Simulation summary

Formula  Space group  Case  Method  Result
nickel orthoborate kotoite  -  at 600 K  r2SCAN+U  κ_ph 5.8 W/(m·K); κ_L (isotopically pure) 5.9 W/(m·K); phonon thermal conductivity for a grain size of 100 nm 4.3 W/(m·K); phononic thermal diffusivity 1.5 mm²/s; constant-volume volumetric heat capacity ρc_v 3.90 MJ/(m³ K); heat-capacity-weighted phonon–phonon linewidth in per cent of frequency 3.1
InVP2O8  #12  at 300 K  r2SCAN+U  κ_lat (a axis) 8.8 W/(m·K); phonon thermal conductivity along b 14 W/(m·K); κ_lat (c axis) 9.4 W/(m·K)
YPSe3S  P-1  at 300 K  r2SCAN+rVV10  κ_lat (a axis) 1.4 W/(m·K); phonon thermal conductivity along b 0.96 W/(m·K); κ_lat (c axis) 0.47 W/(m·K)
black dioptase (copper metasilicate)  -  at 300 K  r²SCAN  κ_ph 7.5 W/(m·K); κ_L (isotopically pure) 7.6 W/(m·K); phonon thermal conductivity for a grain size of 100 nm 4.3 W/(m·K); phononic thermal diffusivity 4.3 mm²/s; constant-volume volumetric heat capacity ρc_v 1.76 MJ/(m³ K); heat-capacity-weighted phonon–phonon linewidth in per cent of frequency 1.1